{"compound": "Sr2Mn3As2O2", "space_group": "I4/mmm", "system": "(114)-oriented surface, top layer half a layer of Mn, then SrAs", "method": "DFT-r2SCAN", "outer atoms move out from slab middle (Mn) [Å]": -0.25}
{"compound": "Fe2Ga3", "space_group": "P-3m1", "system": "(0001)-oriented surface, top layer Ga, then Fe", "method": "DFT-r2SCAN", "outer atoms move out from slab middle (Ga) [Å]": 0.06}